DFT results

r2SCAN predicts that Ba1 Na1 O4 Pa1 in Imma has a nearest-neighbour Pa–O distance of 2.05 Å, a nearest-neighbour Na–O distance of 2.46 Å and a nearest-neighbour Ba–O distance of 2.50 Å.
r2SCAN gives cobalt monoboride (CoB) in I4_1/amd a B–B nearest-neighbor distance of 1.80 Å and a nearest-neighbour Co–B distance of 2.05 Å.
r2SCAN gives B6 Ta1 Zr2 in P6/mmm a B–B nearest-neighbor distance of 1.79 Å, a nearest-neighbour Ta–B distance of 2.49 Å and a nearest-neighbour Zr–B distance of 2.51 Å.
r2SCAN gives Ag2 La5 Ru1 in Pbam a nearest-neighbour La–Ru distance of 2.63 Å and a nearest-neighbour La–Ag distance of 3.21 Å.
r2SCAN gives Ge2 Rh4 Si2 Zr3 in Immm a nearest-neighbour Rh–Si distance of 2.43 Å, a nearest-neighbour Rh–Ge distance of 2.45 Å, a nearest-neighbour Zr–Ge distance of 2.83 Å and a nearest-neighbour Zr–Si distance of 2.85 Å.
r2SCAN gives Cs5Au3H in I4/mcm an Au–Au nearest-neighbor distance of 2.87 Å, a nearest-neighbour Cs–H distance of 2.91 Å and a nearest-neighbour Cs–Au distance of 3.71 Å.
r2SCAN gives AgBSe2 in Cc a nearest-neighbour B–Se distance of 1.93 Å and a nearest-neighbour Ag–Se distance of 2.62 Å.
r2SCAN predicts that CsCl-type LaTl in Pm-3m has a nearest-neighbour La–Tl distance of 3.44 Å.
r2SCAN gives As4 Ba2 Pd5 in Fmmm a nearest-neighbour Pd–As distance of 2.50 Å and a nearest-neighbour Ba–Pd distance of 3.50 Å.
r2SCAN predicts that Au1 La1 Ni4 in P-6m2 has a Ni–Ni nearest-neighbor distance of 2.45 Å, a nearest-neighbour Ni–Au distance of 2.56 Å and a nearest-neighbour La–Ni distance of 2.98 Å.
r2SCAN gives Am1 F8 Y2 in C2/m a nearest-neighbour Y–F distance of 2.23 Å and a nearest-neighbour Am–F distance of 2.59 Å.
r2SCAN gives Au2 Ca6 In1 in Immm a nearest-neighbour Ca–Au distance of 2.95 Å, a nearest-neighbour Au–In distance of 3.26 Å and a nearest-neighbour Ca–In distance of 3.34 Å.
r2SCAN gives Ti2Pd4Pt in C2/m a nearest-neighbour Ti–Pd distance of 2.69 Å, a nearest-neighbour Ti–Pt distance of 2.69 Å and a Pd–Pd nearest-neighbor distance of 2.71 Å.
r2SCAN gives Fe1 Ni6 Sb1 in P4/mmm a nearest-neighbour Fe–Ni distance of 2.47 Å, a Ni–Ni nearest-neighbor distance of 2.47 Å and a nearest-neighbour Ni–Sb distance of 2.56 Å.
r2SCAN predicts that Cr1 Na1 S1 Se1 in R3m has a nearest-neighbour Cr–S distance of 2.46 Å, a nearest-neighbour Cr–Se distance of 2.54 Å and a nearest-neighbour Na–S distance of 2.82 Å.
r²SCAN+U predicts that Ca1 F6 Li1 Mn1 in C2/c has a nearest-neighbour Mn–F distance of 1.83 Å, a nearest-neighbour Li–F distance of 1.95 Å and a nearest-neighbour Ca–F distance of 2.25 Å.